Calculated properties

Calculations on NaAlSiC2 in P3m1 (temperature: 300) with Boltzmann equation in PET-MAD, on a structure that the potential relaxed and DFT didn't yield a mean lattice thermal conductivity κL at 300 K (BTE, machine learning potential) of 22.61 W m⁻¹ K⁻¹, a highest principal lattice thermal conductivity at 300 K from the Peierls–Boltzmann equation with a machine-learned force field of 31.19 W m⁻¹ K⁻¹, a κL along the lowest-κ direction at 300 K (MLIP, BTE) of 5.46 W m⁻¹ K⁻¹, a max/min LTC anisotropy at 300 K (MLIP-BTE) of 5.71, an isotopically pure mean κL at 300 K (MLIP, BTE) of 22.79 W m⁻¹ K⁻¹ and a mean ratio of phonon linewidth to phonon frequency at 300 K from the Boltzmann equation with MLIP force constants of 1.00 %. Calculations on Ag3TiSe4 in P-43m with r²SCAN+rVV10 yield a calculated band-gap energy of 0.00 eV. Calculations on AgMg2GaSe4 in I-42m with r2SCAN meta-GGA (remark: without LO-TO splitting) yield a top zone-centre optical mode of 283 cm⁻¹. With HSE06 with spin–orbit coupling, we obtain for electrons in Ge4Te3Se in R3m a thermoelectric power at 300 K and a carrier density of 1e+18 cm⁻³ of -402 uV/K, a thermoelectric power at 300 K and a carrier density of 1e+19 cm⁻³ of -211 uV/K and a thermoelectric power at 300 K and a carrier density of 1e+20 cm⁻³ of -58 uV/K. Calculations on the (100) surface of CdZn4S3Se2 in I-4m2 (5.9 Å film) with r2SCAN meta-GGA yield a surface ionization potential of 5.69 eV. Calculations on TaSi3Ge4 in R3m with DFT (PBEsol) yield an electronic density of states near the Fermi level (within about 0.2 eV) of 0.538 states/eV per atom. With r2SCAN meta-GGA, we obtain for Sc3Co2Ga9 in Immm a formation energy from the elements of -0.48 eV atom⁻¹. Calculations on Ba5P4 in Cmce (+1.5% biaxial strain in the (001) plane) with r2SCAN meta-GGA yield a longest Ba–X distance (X = first-shell neighbor) of 4.046 Å and a (001) out-of-plane strain of -0.866 %. Calculations on the ZnS(110)–CaSi interface with r²SCAN with HSE06 band edges (remark: this method failed a lab check: a barrier's change between two contacts on one III–V crystal; this method failed a lab check: a barrier's change between two nitrides or other such compounds on Si or Ge) yield an n-type barrier height of 0.88 eV and a p-type barrier height of 2.47 eV. Calculations on Ti43Zr30Si27 metallic glass with r2SCAN meta-GGA (remark: a learned potential made the glass) yield a 300 K resistivity by the Kubo-Greenwood (KG) method of 199 μΩ cm. Calculations on a Ni-for-Sc substitution (NiSc) in ScSbSe3 in P21/m (in the growth that favours it most) with r²SCAN+rVV10 with HSE06 band edges (remark: further charges may be stable) yield a formation energy (EF = Eg/2) of 0.09 eV. Calculations on a neutral In vacancy (VIn) (site 1 of 4) in CaLa2In9 in P4/mmm (24-atom cell, from the pure elements) with MS0 (remark: doubtful: it includes the strain energy of another functional's geometry) yield an E_f of 1.03 eV. Calculations on HgZnS2 in I-42d with r2SCAN meta-GGA yield a shortest Zn–S distance of 2.34 Å and a shortest Hg–S distance of 2.56 Å. With DFT-LDA, we obtain for MgCd2ZnSO3 in Pm (+1.6% uniaxial strain along [010], other dimensions held) a calculated direct gap Eg,dir of 0.395 eV. With r²SCAN+rVV10, we obtain for W5Si3(100) on HfO2(001) [Pbca] a shortest nearest-neighbour distance across the interface of 2.07 Å and an interface dipole of -0.03 eV. Calculations on Nb3Pt(100) on 4H SiC(11-20) with r²SCAN+rVV10 (remark: this method failed a lab check: work of separation) yield a work of interfacial separation of 3.78 J/m^2.